{"formula": "BiHP4O12", "sg": "P-1", "xc": "r2SCAN", "electron band mass [m₀]": 2.20}
{"formula": "(S8)3(AsI3)", "sg": "R3m", "xc": "r2SCAN+rVV10", "electron band mass [m₀]": 4.40}
{"formula": "BaSrAuAs", "sg": "F-43m", "xc": "TM", "electron band mass [m₀]": 0.14}
{"formula": "KFeHfS3", "sg": "P21/m", "xc": "r2SCAN", "electron band mass [m₀]": 0.77}